DFT results

Compound  Symmetry  Theory  Remark  Heat of formation [eV atom⁻¹]
Sr$_{2}$FeSiO$_{6}$  #225  r²SCAN+U  -  -2.6
SnHf$_{2}$O$_{6}$  #21  PBE  doubtful: it includes the strain energy of another functional's geometry  -2.6